Within r2SCAN+rVV10, MgF2(110) (P4_2/mnm) covered by Mo2GaC(10-10) (P6_3/mmc) (remark: this method failed a lab check: work of separation) is found to have an interface separation energy of 0.706 J m⁻².